At the r2SCAN level, Zn3HgMgS5 (space group No. 160) shows a m_e* of 0.20 m_0. At the r2SCAN level, LiCuZnHfS4 (space group P222) (+2% uniaxial strain along [010], other dimensions held) shows a m_e* of 0.53 m_0. At the HSE06 level, Li3PS4 (space group No. 121) (remark: doubtful) shows a m_e* of 0.56 m_0. According to GAM, CsAs4N3O6 (space group No. 191) has a m_e* of 0.45 m_0. At the AM05 level, HfNa2BaSe3S (space group No. 8) shows a m_e* of 0.98 m_0. According to r²SCAN+U+rVV10, WOF3 (space group No. 12) has a m_e* of 0.55 m_0. At the r²SCAN+rVV10 level, CaSnSe2 (space group R-3m) shows a m_e* of 0.26 m_0. According to r2SCAN, NbO2F (space group No. 38) has a m_e* of 0.50 m_0. At the r²SCAN+rVV10 level, ZnAcGeI (space group No. 166) shows a m_e* of 0.21 m_0. According to GAM, Al2GaInSb4 (space group No. 8) has a m_e* of 0.04 m_0. According to rVV10, Sc2CaSrN2O2 (space group No. 6) has a m_e* of 0.47 m_0. At the WC level, Al2Ga3As4Sb (space group No. 44) shows a m_e* of 0.04 m_0. According to r2SCAN, MgNbOsGa (space group F-43m) has a m_e* of 0.39 m_0. At the r²SCAN+rVV10 level, Na2NdAcTe4 (space group P2/m) shows a m_e* of 0.50 m_0. At the r²SCAN+rVV10 level, C24H16Br4Cu2FeN8 (space group No. 2) shows a m_e* of 6.50 m_0. At the r2SCAN level, ZnCd4Ca3O8 (space group No. 12) shows a m_e* of 0.27 m_0.